1. trigonal CsRb2Sb2Cl9 [P-3m1]: r2SCAN+rVV10 valence-band hole effective mass within the ab plane 1.4 m_e, hole eff. mass (c direction) 0.44 m_e
2. orthorhombic Sc4Al3Ge [Pmm2]: MACE-MPA-0 (machine-learned potential) atomic volume 20 Å^3/atom
3. orthorhombic Y3IrPd2 [Cmmm]: DFT-r2SCAN width of the hyperbolic frequency range 0.00 eV, average imaginary part of the interband relative permittivity (800–2500 nm) 22
4. SrSeO4 [P21/c]: optB88-vdW calculated band-gap energy 3.5 eV
5. trigonal H2Hg2O3 [P-3m1]: HSE06+D3(BJ) lowest zone-center optical phonon frequency (negative if imaginary) -187.9 cm^-1
6. orthorhombic Cm4O3Br4 [Pmm2]: r2SCAN+rVV10 total magnetic moment 0.00 μB per formula unit
7. triclinic AgBSe2 [P-1]: DFT-HSE06 calculated lowest direct bandgap 2.53 eV, calculated band gap with SOC 2.33 eV
8. orthorhombic Mn3Pt4Ni4 [Immm]: DFT-PBEsol magnetization M 0.9 Bohr magnetons per atom
9. triclinic disilicon tritelluride [P1], temperature: 300: r2SCAN+rVV10 r2SCAN BTE lattice thermal conductivity along c at 300 K 0.89 W/(m·K)
10. RbNa2I3 [Immm]: r2SCAN+rVV10 CBM effective mass 0.33 m_e
11. trigonal NaZnCrF6 [P-31c]: r2SCAN+U EFG V_zz (Na) -0.063 ×10²¹ V/m², asymmetry parameter of the electric field gradient at Na 0.00, magnitude of the Na quadrupole coupling constant 0.158 MHz, frequency of the uppermost Na NQR line 0.079 MHz, EFG V_zz (Zn) 2.24 ×10²¹ V/m², asymmetry parameter of the electric field gradient at Zn 0.00
12. orthorhombic UFeSi (100) surface [Pnma], top layer Si, then Fe: DFT-r2SCAN surface energy per unit area 1.7 J m-2
13. monoclinic TiNb6V4O14 (001) surface [C2/c]: r2SCAN+U surface energy per unit area 1.6 J m-2
14. K2RbSc3Se6 [Cm]: PET-MAD-S 1.6+D3(BJ) (machine-learned potential) lowest zone-center optical phonon frequency (negative if imaginary) 80.69 cm^-1
15. ilmenite sodium metaantimonate [R-3]: DFT-r2SCAN ⟨V_Bader⟩(Na) 8.4 Å^3, ⟨V_Bader⟩(Sb) 9.2 Å^3, ⟨V_Bader⟩(O) 15.7 Å^3
16. tetragonal FePdPt4 [P4/mmm]: DFT-r2SCAN electronic density of states N(E_F) with SO coupling 1.14 per eV per atom